Computed values

1. MoZnO4 (space group P2/c, monoclinic): r²SCAN volume of the unit cell (Z = 2) 130.8 Å³, volume per atom 10.90 Å³